Calculated properties

- Ba2YMoO6 (I4/mmm): r²SCAN+U electron density of states mass 2.1 m_e, effective density of conduction states at 300 K 7.7e+19 per cm³, distance to the next conduction band of its spin 0.09 eV, hole mass 6.5 m_e, hole density of states mass 8.3 m_e, effective density of valence states at 300 K 6e+20 per cm³